First-principles data

At the DFT-r2SCAN level, Na2Cr2O3F2 (C2/m) (remark: another spin order may be lower) shows a net magnetic moment of 5.99 μB per formula unit.
According to r2SCAN+rVV10, (NH4)2Cd(NH3)2(C2O4)Cl2 (#2) has a net magnetic moment of 0.00 μB per formula unit.
According to r2SCAN+rVV10, NbMo3O8 (#1) has a net magnetic moment of 0.00 μB per formula unit.
According to PBE+U, Ag8VO6 (P63cm) has a net magnetic moment of 0.00 μB per formula unit.